Simulation summary

| compound | space group | case | theory | intragranular κ_lat along the a axis (grain size 100 nm) [W/mK] | κ_L along b in a single 100 nm grain [W/mK] | lattice contribution to the thermal conductivity along c within one grain of size 100 nm [W/mK] |
|---|---|---|---|---|---|---|
| trigonal GaSnAsO6 | P-31c | 600 K | r²SCAN | 6.7 | 6.7 | 7.1 |
| orthorhombic LiNdTi2O6 | Pmc21 | 300 K | r²SCAN | 3.1 | 3.0 | 3.0 |
| tetragonal Ba2ZrSe2S2 | I4/mmm | 300 K | r2SCAN+rVV10 | 2.4 | 2.4 | 0.95 |
| rhombohedral AcBrClF | R3m | 600 K | r2SCAN+rVV10 | 1.3 | 1.3 | 0.26 |
| orthorhombic YScSe3 | Pnma | 600 K | r²SCAN | 1.0 | 0.89 | 0.79 |
| orthorhombic MgVO3 | Cmcm | 600 K | r2SCAN+U | 4.3 | 3.3 | 5.0 |
| rhombohedral MgIn2N2 | R-3m | 300 K | r²SCAN | 7.0 | 7.0 | 3.9 |
| monoclinic MnNb2S6 | C2/m | 600 K | r2SCAN+rVV10 | 0.83 | 9.7 | 3.6 |